DFT results

According to Meep, on r2SCAN, Tm3MgRh4 in R-3m (gap: HSE06, wavelength: 193, period: 100, width: 30, height: 150) has a wire-grid extinction ratio (ER) at λ = 193 nm of 20.5 dB and a wire-grid polarizer transmittance at 193 nm of 29 %.
According to r2SCAN+rVV10, Ba2S5SnZn in Cmc21, orthorhombic (remark: without LO-TO splitting) has a highest phonon wavenumber at q = 0 (without LO–TO splitting) of 345 1/cm.
At the r2SCAN+rVV10 level, AgLiSe2Tl2 in Ibam, orthorhombic shows a shortest Li–Se distance of 2.58 Å, a shortest Ag–Se distance of 2.74 Å and a shortest Tl–Se distance of 3.23 Å.
At the DFT (r2SCAN) level, AlAs6Nb3O24 in R3, rhombohedral shows a stiffness matrix element C15 of 1.6 GPa.
According to hybrid DFT (HSE06), NaCu2CmF8 in I422, tetragonal has a theoretical smallest valence-to-conduction band separation at the same k-point of 4.64 eV and a theoretical electronic band gap Eg with SOC included of 3.99 eV.
According to r2SCAN+rVV10, As4Eu3Ge2 in P21/c, monoclinic has a mean atoms-in-molecules (AIM) charge on Eu of 1.40 e, a mean atoms-in-molecules (AIM) charge on Ge of 0.32 e and a mean atoms-in-molecules (AIM) charge on As of -1.20 e.
At the r2SCAN+U level, H3O8VY3 in P21/m, monoclinic shows a VBM offset between the two spin channels of 1.92 eV and an opposite-spin conduction band edge above the CBM of 0.67 eV.
According to RPBE, a (0 1 0)-oriented surface of InNi4Y in Cmmm, orthorhombic has a RPBE adsorption energy of N of -0.19 eV.